First-principles data

KBO2 in No. 167, temperature: 300, mass of: K, mass: 7.0 by Boltzmann equation in r²SCAN, with K's mass set to 7 → share of the lattice thermal conductivity that is tunnelling between modes at 300 K by the Boltzmann equation in r2SCAN, with one element's mass changed 25.51 %, share of the heat-carrying phonons' scattering that is by four-phonon collisions at 300 K by the Boltzmann equation in r2SCAN, with one element's mass changed 34.1 %, free path beyond which half of the heat is carried at 300 K by the Boltzmann equation in r2SCAN, with one element's mass changed 11.4 nm, lattice thermal conductivity along a at 300 K by the Boltzmann equation in r2SCAN, with one element's mass changed 1.53 W/(m K), lattice thermal conductivity along b at 300 K by the Boltzmann equation in r2SCAN, with one element's mass changed 1.53 W/(m K), lattice thermal conductivity along c at 300 K by the Boltzmann equation in r2SCAN, with one element's mass changed 1.21 W/(m K)